With r2SCAN+U, we obtain for the (100) surface plane of PdCrSbO6 (P4_2nm, no. 102) (terminated by 3 O over PdCrSb) a γ_surf of 1.42 J/m².

With r2SCAN+rVV10, we obtain for Rb2Mg3SnAs4 (Cm) a DOS at the Fermi level (SOC included) of 0.013 per eV per atom.

With r2SCAN, we obtain for Y6Mg5Ag (Cmmm) an ε″ (interband, 0.5 eV) of 38, an ε″ (interband, 0.75 eV) of 23, an ε″ (interband, 1 eV) of 18, an ε″ (interband, 1.25 eV) of 18, an ε″ (interband, 1.5 eV) of 20 and an ε″ (interband, 2 eV) of 16.

Calculations on Ge/Al0.4375Ga0.5625As on GaAs(110) with HSE06 with spin–orbit coupling yield a VBO (Ge − Al0.4375Ga0.5625As) of 0.876 eV, a calculated E_g(Ge) of 0.711 eV and a calculated E_g(Al0.4375Ga0.5625As) of 1.921 eV.